Within HISS, a (10-11)-oriented ilmenite-type zinc tin trioxide surface (13.1 Å film) is found to have a surface ionisation energy of 8.55 eV.
PdNiGaAl in P4mm was studied in SCAN, where its DOS within ~0.2 eV of E_F equals 0.347 states/eV per atom and its ⟨v_F⟩ equals 8.003 10⁵ m/s.
Within r²SCAN, the 99Ru Mössbauer spectrum of CaMnRuAs2 in I-4m2 is found to have an isomer shift at Ru nuclei with respect to a metallic Ru absorber of -0.51 mm/s, a Ru Mössbauer quadrupole coupling constant e²qQ of 0.29 mm/s, a principal component of the electric field gradient at the ruthenium site of 3.72 ×10²¹ V/m² and a Ru-site field-gradient asymmetry parameter of 0.01.
sodium mercury tin selenide (Na2HgSnSe4) in I-4 was studied in r2SCAN+rVV10, where its electron effective mass equals 0.25 m₀.